At the DFT (PBEsol) level, Mn2CrTiS6 (R3) (remark: not the ground state) shows a cell volume (hexagonal axes, 30 atoms) of 458.2 Å³ and a volume per atom of 15.27 Å³.

According to DFT (r2SCAN), ZnTi2Te4 (C2/m) has a cell volume of 350.4 Å³ and a number of atoms in the cell of 14.

According to r2SCAN+rVV10, wolframite-type nickel molybdate (remark: not the ground state) has a cell volume of 124.5 Å³ and a number of atoms in the cell of 12.

According to DFT (r2SCAN), RuB3 (I4/mmm) has a cell volume of 140.3 Å³ and a number of formula units Z of 4.